Calculated properties

Compound	Symmetry	System	Method	Result
FeCo2Pt5Ni2	P2/m	-	DFT-r2SCAN	electronic density of states near the Fermi level (within about 0.2 eV) 0.769 states/eV per atom; spin polarization around the Fermi energy -59.16 %; Hill-averaged shear modulus G<sub>H</sub> 99.06 GPa; aggregate Young's modulus Y (VRH) 259.9 GPa; largest atomic spin magnetic moment 3.368 Bohr magnetons; Poisson's ratio (Hill) 0.312
orthorhombic PdSi<sub>2</sub>Zr<sub>2</sub>	Immm, No. 71	(100)-oriented surface, 3.8-Å-thick slab	r2SCAN+SOC	electronic density of states near the Fermi level (within about 0.2 eV) 0.908 states/eV per atom
cubic AgCaYZn	F-43m, No. 216	-	DFT-PBEsol	electronic density of states near the Fermi level (within about 0.2 eV) 0.681 states/eV per atom; Hill-averaged shear modulus G<sub>H</sub> 27.86 GPa; aggregate Young's modulus Y (VRH) 71.72 GPa; elastic constant C<sub>11</sub> 81.92 GPa; elastic constant C<sub>12</sub> 43.27 GPa; elastic constant C<sub>44</sub> 35.60 GPa
trigonal Bi<sub>2</sub>CaZn<sub>2</sub>	P-3m1, No. 164	-	vdW-DF3-opt2	electronic density of states near the Fermi level (within about 0.2 eV) 0.077 states/eV per atom
hexagonal AlCHfTa	P-6m2, No. 187	fixed TiTaAlC cell	LAK	electronic density of states near the Fermi level (within about 0.2 eV) 0.288 states/eV per atom
Ga<sub>2</sub>VZn	-	(100)-oriented film, thickness ≈ 9 Å, Mo substituted for the outermost V	DFT-PBEsol	electronic density of states near the Fermi level (within about 0.2 eV) 0.628 states/eV per atom; spin polarization around the Fermi energy 5.00 %; largest atomic spin magnetic moment 0.430 Bohr magnetons
orthorhombic AlCuNi	Imma, No. 74	-	DFT-r2SCAN	electronic density of states near the Fermi level (within about 0.2 eV) 0.476 states/eV per atom
tetragonal Bi<sub>2</sub>Cr<sub>2</sub>Ra	I4/mmm, No. 139	ε<sub>biax</sub> = +2% in the (110) plane, all other strains zero	DFT-r2SCAN	electronic density of states near the Fermi level (within about 0.2 eV) 0.503 states/eV per atom; largest atomic spin magnetic moment 4.002 Bohr magnetons; elastic strain energy 6.005 meV atom⁻¹; average in-plane stress (σ<sub>xx</sub> + σ<sub>yy</sub>)/2 (tensile > 0) 1.563 GPa
BaMgAlSn2	I-4m2	+0.75% shear strain between [001] and [100]	TASK	electronic density of states near the Fermi level (within about 0.2 eV) 0.349 states/eV per atom
tetragonal BNi	I4<sub>1</sub>/amd, No. 141	-	HISS	electronic density of states near the Fermi level (within about 0.2 eV) 0.390 states/eV per atom
WMoSi3C5	R3m	-	DFT-r2SCAN	electronic density of states near the Fermi level (within about 0.2 eV) 0.307 states/eV per atom
rhombohedral MoS<sub>3</sub>Se<sub>3</sub>Sn<sub>2</sub>	R3, No. 146	-	DFT-r2SCAN	electronic density of states near the Fermi level (within about 0.2 eV) 0.279 states/eV per atom
cubic AuRu<sub>4</sub>Tb	F-43m, No. 216	-	DFT-PBEsol	electronic density of states near the Fermi level (within about 0.2 eV) 2.338 states/eV per atom; spin polarization around the Fermi energy -30.19 %; largest atomic spin magnetic moment 5.934 Bohr magnetons
tetragonal HfMoRhZr	P4mm, No. 99	-	DFT-HSE06	electronic density of states near the Fermi level (within about 0.2 eV) 0.618 states/eV per atom; average Fermi velocity 4.292 10⁵ m/s; Hill-averaged shear modulus G<sub>H</sub> 50.14 GPa; aggregate Young's modulus Y (VRH) 137.4 GPa; elastic constant C<sub>11</sub> 230.4 GPa; elastic constant C<sub>12</sub> 194.9 GPa
tetragonal AgHf<sub>2</sub>Pd	P4/mmm, No. 123	fixed Lu<sub>2</sub>PdAg cell	DFT-PBEsol	electronic density of states near the Fermi level (within about 0.2 eV) 1.134 states/eV per atom
hexagonal GeMn<sub>2</sub>	P6<sub>3</sub>/mmc, No. 194	(0001) biaxial strain, ε = +1.5%	optPBE-vdW	electronic density of states near the Fermi level (within about 0.2 eV) 0.962 states/eV per atom; spin polarization around the Fermi energy -13.96 %; largest atomic spin magnetic moment 2.273 Bohr magnetons
MnP-type WP	Pnma	+3% biaxial strain in the (001) plane	SCAN	electronic density of states near the Fermi level (within about 0.2 eV) 0.422 states/eV per atom
trigonal As<sub>2</sub>BaCaHg<sub>2</sub>	P-3m1, No. 164	-	DFT (LDA)	electronic density of states near the Fermi level (within about 0.2 eV) 0.366 states/eV per atom
rhombohedral Fe<sub>3</sub>Ta<sub>2</sub>V	R-3m, No. 166	-	vdW-DF2	electronic density of states near the Fermi level (within about 0.2 eV) 1.239 states/eV per atom; spin polarization around the Fermi energy -4.86 %; largest atomic spin magnetic moment 0.917 Bohr magnetons
hexagonal HfPTi	P-62m, No. 189	uniaxial ε_[11-20] = +1%, ε<sub>⊥</sub> = 0	PBEsol+SOC	electronic density of states near the Fermi level (within about 0.2 eV) 0.918 states/eV per atom
tetragonal GaIrNSr<sub>2</sub>	P4/mmm, No. 123	-	DFT (LDA)	electronic density of states near the Fermi level (within about 0.2 eV) 0.527 states/eV per atom
hexagonal B<sub>6</sub>Mo<sub>2</sub>Y	P6/mmm, No. 191	-	DFT-HSE06	electronic density of states near the Fermi level (within about 0.2 eV) 0.398 states/eV per atom
tetragonal Nb<sub>3</sub>Ru<sub>5</sub>Ti<sub>2</sub>	P4/mmm, No. 123	+1.5% shear, axes [001] and [110]	HISS	electronic density of states near the Fermi level (within about 0.2 eV) 0.453 states/eV per atom; elastic strain energy 1.149 meV atom⁻¹; shear stress σ<sub>s</sub> 1.673 GPa
monoclinic Sb<sub>3</sub>SnTe<sub>6</sub>	Cm, No. 8	-	HISS	electronic density of states near the Fermi level (within about 0.2 eV) 0.271 states/eV per atom